r²SCAN+rVV10 predicts that chalcopyrite CdSnAs2 has a Fermi-level DOS including spin-orbit effects of 0.001 per eV per atom.